Calculated properties

LDA run on Zn2In3 in P4/mbm, No. 127 finished: cell volume V = 205.4 Å³, number of atoms in the cell = 10
r²SCAN run on MoReB in Fmmm, No. 69 finished: unit cell volume (24 atoms) = 282.5 Å³, volume per atom = 11.77 Å³
MACE-MPA-0 (machine-learned potential) run on SnGeS4 in I-4, No. 82 finished: unit cell volume = 327.4 Å³, number of formula units Z = 2
r²SCAN+rVV10 run on aluminium telluride (Al2Te3) in Cc, No. 9 finished: cell volume V = 636.8 Å³, number of formula units Z = 4
r²SCAN run on MgAgAs in Pnma, No. 62 finished: unit cell volume = 454.3 Å³, number of atoms in the cell = 24
r²SCAN run on MnRh in Pnma, No. 62 finished: unit cell volume (Z = 4) = 111.1 Å³
r²SCAN run on uranyl dibromide (UO2Br2) in Pnma, No. 62 finished: conventional cell volume = 472.0 Å³, number of formula units Z = 4, volume per atom = 23.60 Å³
GGA-PBEsol run on AlSiP in P3m1 finished: cell volume V = 123.0 Å³, number of atoms in the cell = 6, volume per atom = 20.50 Å³
r²SCAN run on L12 trinickel aluminide finished: unit cell volume = 43.83 Å³, number of atoms in the cell = 4
r²SCAN run on Ca2Pb4Te3Se3 in Pmmm, No. 47 finished: cell volume = 379.4 Å³, number of formula units Z = 1, volume per atom = 31.62 Å³
HSE run on Sr2SiO4 in I4/mmm finished: conventional cell volume (Z = 2) = 167.9 Å³
WC run on K2AlF6 in P-3m1, No. 164 finished: unit-cell volume (Z = 1) = 125.0 Å³
r²SCAN+D4 run on ZrO(TeO3) in P2_1/c, No. 14 finished: unit cell volume = 312.0 Å³, number of atoms in the cell = 24
mBEEF run on Hf2GaSb3 in P-4m2, No. 115 finished: volume of the conventional unit cell (Z = 1) = 128.4 Å³, volume per atom = 21.40 Å³
r²SCAN run on Li4AgU3S8 in R-3m finished: unit cell volume (hexagonal axes, 48 atoms) = 990.7 Å³, volume per atom = 20.64 Å³
r²SCAN run on MgTlO6Br in P-31m, No. 162 finished: volume of the unit cell (18 atoms) = 228.4 Å³